First-principles data

* Ba4SrAu4 in #12: DFT-r2SCAN 44 component of the elastic stiffness tensor in Voigt notation 9.4 GPa, 55 component of the elastic stiffness tensor in Voigt notation 11.7 GPa, 66 component of the elastic stiffness tensor in Voigt notation 14.5 GPa, 15 component of the elastic stiffness tensor in Voigt notation 0.1 GPa, 25 component of the elastic stiffness tensor in Voigt notation -3.1 GPa, 35 component of the elastic stiffness tensor in Voigt notation 6.4 GPa
* TiTaMoRu in #99: DFT-r2SCAN mean interband ε″ (800–2500 nm) 29
* Cs3KHg2Cl8 in #164: r²SCAN+SOC VB spin splitting 0.00 meV, spin-splitting coefficient α_VB 0.00 eV Å, conduction-band spin splitting Δ_c 0.00 meV, conduction-band spin-splitting coefficient α 0.00 eV Å
* YFBr2 in Immm, sheet, 2 layers: r²SCAN+D3(BJ) cleavage energy 0.2 J/m^2
* NaMgIn2Cl5 in #36: r²SCAN+rVV10 calculated min. direct gap 2.42 eV
* Ca6Sn2NF in #225: r²SCAN+SOC (remark: The undoped crystal's own electrons and holes change the coefficient by 10 μV/K or more up to 10¹⁸ per cm³ at 600 K and up to 10¹⁹ at 900 K, and the second set's often at heavier doping and lower temperature too. Those values hang on the gap, and on giving electrons and holes the same relaxation time. r2SCAN usually makes a gap too narrow. HSE06 gives these bands a gap of 0.51 eV) intrinsic Seebeck coefficient at 300 K -19 μV/K, intrinsic Seebeck coefficient at 600 K -5 μV/K, intrinsic Seebeck coefficient at 900 K 3 μV/K
* MgFe6Ge6 in P6/mmm: DFT-r2SCAN unscreened free-carrier plasma energy ħω_p 1.90 eV, lowest principal unscreened plasma frequency 1.83 eV, lowest volume plasmon energy E_p 18.32 eV, percentage of solar radiation absorbed by an opaque slab 45 %, visible light transmittance of a 10 nm film 23 %, spectral width of the indefinite-permittivity range 0.00 eV
* Na2PdF5 in C2/m: r²SCAN shifted to the HSE06 gap calculated excess of the optical onset over the energy gap 0.04 eV, direct absorption edge (α = 10 μm⁻¹) 3.02 eV, absorption coefficient at 589 nm from direct transitions 0.00 per μm, limiting efficiency of a 0.5-micrometre-thick solar cell based on the direct absorption spectrum 4.3 %
* K2SnCl6 (100) [Fm-3m]/SnTe (100) [Fm-3m] stack: r²SCAN+rVV10 work of separation W_sep 0.17 J/m^2, shortest nearest-neighbor distance across the interface 2.97 angstrom, interface dipole (ID) -0.80 eV
* K3Bi (0001) [P63/mmc] covered by MoS2 (0001) [R3m]: r²SCAN+rVV10 with HSE06 band edges valence band offset of the film with respect to the substrate -0.95 eV
* AgTlGeSe4 in #82, at the lattice parameters of AgInGeSe4: DFT-PBEsol (remark: doubtful: the gap is so narrow that the bands may be crossed or inverted) calculated minimum vertical band gap 0.098 eV
* ZrNb3C4 in #166: a learned potential, quasi-harmonic to first order, on a structure that the potential relaxed and DFT didn't α_L (directional avg., 300 K, ML potential) 5.7 ×10⁻⁶ K⁻¹, mean linear thermal expansion coefficient from 300 to 1000 K predicted by a machine-learning potential 6.8 ×10⁻⁶ K⁻¹, thermodynamic Grüneisen parameter at 300 K computed with a machine-learned interatomic potential 1.89, α_V K_T (300 K, ML potential) 5.01 MPa/K, MLIP-predicted coefficient of thermal expansion α_a at 300 K 5.8 ×10⁻⁶ K⁻¹, linear thermal expansion coefficient along the b axis at 300 K from a machine-learned potential 5.8 ×10⁻⁶ K⁻¹